DFT results

compound & space group & method & result \\
\hline
TiAgB & No. 63 & r²SCAN & cell volume V (12 atoms) 151.1 Å³; volume per atom 12.59 Å³ \\
FeRh$_{3}$ & No. 194 & r²SCAN & cell volume V 215.2 Å³; number of formula units Z 4 \\